Simulation summary

Task: estimate the r²SCAN result for BaCaO₆RaS (F4̄3m, No. 216).
Answer: volume 13.3 Å³/atom

Task: estimate the r²SCAN result for Bi₂ClNdO₄ (P4/mmm, No. 123).
Answer: electrons per atom (filled shells, O 2p) 4.9, band centre from the valence band top (filled shells, O 2p) -2.00 eV, electrons per atom (filled shells, Cl 3p) 5.6 and band centre from the valence band top (filled shells, Cl 3p) -1.73 eV

Q: What does r²SCAN+rVV10 give for Ag4HgGe2S7 (Cc)?
A: The formation energy is -0.28 eV/atom.

Task: estimate the HSE06 + spin-orbit coupling result for As₄Ni₂Pd₂Ti₂Zr (Pm, No. 6).
Answer: undoped Seebeck coefficient (best conducting, 300 K) 1 μV/K, undoped Seebeck coefficient (best conducting, 600 K) 19 μV/K, undoped Seebeck coefficient (best conducting, 900 K) 32 μV/K, undoped Seebeck coefficient (second, 300 K) -13 μV/K, undoped Seebeck coefficient (second, 600 K) -32 μV/K and undoped Seebeck coefficient (second, 900 K) -41 μV/K